Computed values

When MnCr2Se4 (Fd-3m) is calculated with r2SCAN meta-GGA, the electrons per atom (filled shells, Mn 3d) is 5.3, the band centre from the valence band top (filled shells, Mn 3d) is -3.52 eV, the electrons per atom (filled shells, Cr 3d) is 4.7, the band centre from the valence band top (filled shells, Cr 3d) is -2.49 eV, the electrons per atom (filled shells, Se 4p) is 4.8 and the band centre from the valence band top (filled shells, Se 4p) is -3.22 eV.

We ran r2SCAN meta-GGA on CaLaCu2 (P6_3/mmc) and found that its electrons per atom (filled shells, La 5d) is 2.8, its band centre from the Fermi level (filled shells, La 5d) is -1.60 eV, its electrons per atom (filled shells, La 4f) is 0.1, its band centre from the Fermi level (filled shells, La 4f) is -1.57 eV, its electrons per atom (filled shells, Cu 3d) is 9.8 and its band centre from the Fermi level (filled shells, Cu 3d) is -2.91 eV.

When Ga2S3 (digallium trisulfide) (Cm) is calculated with r2SCAN+rVV10, the electrons per atom (filled shells, Ga 4s) is 1.0, the band centre from the valence band top (filled shells, Ga 4s) is -8.20 eV, the electrons per atom (filled shells, Ga 4p) is 1.7, the electrons per atom (filled shells, S 3p) is 4.5 and the band centre from the valence band top (filled shells, S 3p) is -3.24 eV.

We ran r2SCAN+rVV10 on C12H8Br2CoN4 (Pnnm) and found that its electrons per atom (filled shells, H 1s) is 0.6, its band centre from the valence band top (filled shells, H 1s) is -6.61 eV, its electrons per atom (filled shells, Br 4p) is 5.6 and its band centre from the valence band top (filled shells, Br 4p) is -2.03 eV.

When HfZrTiNi2Pd2As4 (Pm) is calculated with r2SCAN meta-GGA, the electrons per atom (filled shells, Ni 3d) is 8.9, the band centre from the Fermi level (filled shells, Ni 3d) is -2.26 eV, the electrons per atom (filled shells, Pd 4d) is 9.2, the band centre from the Fermi level (filled shells, Pd 4d) is -3.75 eV, the electrons per atom (filled shells, As 4s) is 1.6 and the band centre from the Fermi level (filled shells, As 4s) is -12.13 eV.

We ran r2SCAN+U on Ba2Cu2P2Te2O13 (C2/c) and found that its electrons per atom (filled shells, Te 5s) is 1.4, its band centre from the valence band top (filled shells, Te 5s) is -8.20 eV, its electrons per atom (filled shells, Te 5p) is 1.9, its band centre from the valence band top (filled shells, Te 5p) is -4.36 eV, its electrons per atom (filled shells, O 2p) is 5.1 and its band centre from the valence band top (filled shells, O 2p) is -2.78 eV.

We ran r2SCAN+rVV10 on C24H24MnN6O10 (P-1) and found that its electrons per atom (filled shells, N 2p) is 2.8, its band centre from the valence band top (filled shells, N 2p) is -6.85 eV, its electrons per atom (filled shells, H 1s) is 0.6, its band centre from the valence band top (filled shells, H 1s) is -7.27 eV, its electrons per atom (filled shells, Mn 3d) is 5.2 and its band centre from the valence band top (filled shells, Mn 3d) is -1.96 eV.

We ran r2SCAN meta-GGA on Gd3Mg2Au3In (Amm2) and found that its electrons per atom (filled shells, Gd 5d) is 2.3, its band centre from the Fermi level (filled shells, Gd 5d) is -2.20 eV, its electrons per atom (filled shells, Gd 4f) is 7.0, its band centre from the Fermi level (filled shells, Gd 4f) is -5.70 eV, its electrons per atom (filled shells, Au 5d) is 9.6 and its band centre from the Fermi level (filled shells, Au 5d) is -5.10 eV.